First-principles data

[r2SCAN] SnAlCu6 (space group Pmm2): λ at the reflectance dip = 560 nm, reflectance at the dip minimum = 31 %
[r2SCAN] BiAu4Sb3 (space group Pm-3m): λ at the reflectance dip = 570 nm, reflectance at the dip minimum = 76 %
[r2SCAN+rVV10] ordered LaTe0.8S0.2 (space group I4/mmm): λ at the reflectance dip = 480 nm, reflectance at the dip minimum = 14 %
[r2SCAN] AlZnPdBa (space group R3m): λ at the reflectance dip = 410 nm, reflectance at the dip minimum = 21 %